Within r2SCAN + spin-orbit coupling, CoZn$_{6}$ [Fm$\bar{3}$m, cubic] is found to have a spin magnetization μ₀M of 0.12 T.
Within DFT (r2SCAN), Zr2Pd2Ga3 [C2/m] is found to have a real relative permittivity (n² − k²) at 633 nm of -0.88 and an imaginary part of the dielectric function at 633 nm of 19.